Computed values

compound, space group, functional, remark, energy of mixing from K3H2F and Na3H2F in the I4/mmm structure [meV/atom]
Na₅KH₄F₂, #65, HSE06 hybrid DFT, doubtful: it includes the strain energy of another functional's geometry, 32.45